formula, space group, theory, result
ZrSe2, P42/nmc, PET-OMAD-S (machine-learned potential), unit cell volume (6 atoms) 139.8 Å³
gallium(III) nitride, P6_3/mmc, vdW-DF2, conventional cell volume 71.29 Å³; number of atoms in the cell 4
B2 ScRu, Pm-3m, BLYP, unit cell volume 34.34 Å³; number of atoms in the cell 2
SrMgCu2Si2, P-3m1, DFT-PBEsol, unit cell volume 107.1 Å³; number of formula units Z 1; volume per atom 17.85 Å³